AlMg2NaS3Se (space group Cm, No. 8) was studied in PET-OMat-S (machine-learned potential), where its unit-cell volume (16 atoms) equals 385.7 Å³.
Within PET-MAD-S 1.6 (machine-learned potential), AgCl2Li (space group P4/mmm, No. 123) is found to have a cell volume V (4 atoms) of 80.10 Å³.
MoNW (space group Pmmn, No. 59) was studied in SevenNet-0 (machine-learned potential), where its unit cell volume (Z = 2) equals 73.83 Å³.
Mn2NiSb (space group F-43m, No. 216) was studied in r²SCAN, where its unit cell volume (Z = 4) equals 236.5 Å³ and its volume per atom equals 14.78 Å³.
half-Heusler MgNiSb was studied in GGA-PBEsol, where its volume of the conventional unit cell equals 217.3 Å³ and its number of formula units Z equals 4.
GaInS3 (space group Cmc21, No. 36) was studied in r2SCAN+D3(BJ), where its unit-cell volume equals 445.2 Å³ and its number of atoms in the cell equals 20.
Within PET-OMat-S (machine-learned potential), AlRu3Ti2 (space group P-3m1, No. 164) is found to have a unit cell volume (Z = 1) of 85.45 Å³.
Au5Y (space group F-43m, No. 216) was studied in r²SCAN, where its unit cell volume (Z = 4) equals 466.8 Å³.
Within r²SCAN, RhPt2Sn4 (space group R-3m) is found to have a conventional cell volume (hexagonal axes, 21 atoms) of 439.3 Å³.
Within r²SCAN, F2Pt (space group P42/mnm, No. 136) is found to have a volume of the unit cell of 125.0 Å³ and a number of formula units Z of 2.
Within rev-vdW-DF2, Mo3Se8W (space group P-6m2, No. 187) is found to have a cell volume of 246.3 Å³ and a number of formula units Z of 1.
Within PBE0, CeK2O8P2 (space group I41/amd, No. 141) is found to have a unit cell volume of 826.8 Å³, a number of formula units Z of 4 and a volume per atom of 15.90 Å³.
Within HSE, Al2GeRu2Ta (space group I4/mmm, No. 139) is found to have a unit-cell volume of 340.4 Å³ and a number of formula units Z of 4.
Cu4GaHf (space group F-43m, No. 216) was studied in LDA, where its cell volume (Z = 4) equals 311.7 Å³.
ClCs (space group Pm-3m, No. 221) was studied in LDA, where its unit cell volume (2 atoms) equals 62.81 Å³.
HfHo2Pt9 (space group P4/mmm, No. 123) was studied in r²SCAN, where its volume of the unit cell (12 atoms) equals 199.7 Å³ and its volume per atom equals 16.64 Å³.
La3N3O4Si2 (space group Immm, No. 71) was studied in GGA-PBE, where its cell volume equals 290.1 Å³, its number of atoms in the cell equals 24 and its volume per atom equals 12.09 Å³.
Within HSE12s+SOC, CaGaHf (space group P4/nmm, No. 129) is found to have a unit-cell volume of 155.6 Å³ and a number of atoms in the cell of 6.
Within r2SCAN+rVV10, AgAlMg2S4 (space group Pmn21, No. 31) is found to have a unit cell volume of 349.0 Å³ and a number of formula units Z of 2.
Within rev-vdW-DF2, NO (space group P21/c, No. 14) is found to have a unit cell volume (Z = 4) of 107.4 Å³.
Within r2SCAN+U, Co3F12Ni (space group C2/c, No. 15) is found to have a unit-cell volume (64 atoms) of 741.1 Å³.
Y3PtAg2 (space group P4/mmm) was studied in r2SCAN+SOC, where its cell volume equals 137.0 Å³ and its number of atoms in the cell equals 6.
SrCu16Be7SnSi7Te32 (space group Cmm2) was studied in HSEsol, where its volume of the conventional unit cell equals 3237 Å³ and its number of atoms in the cell equals 128.
CsO3RbSn2 (space group R-3m, No. 166) was studied in HSE, where its volume of the unit cell (hexagonal axes) equals 535.1 Å³ and its number of formula units Z equals 3.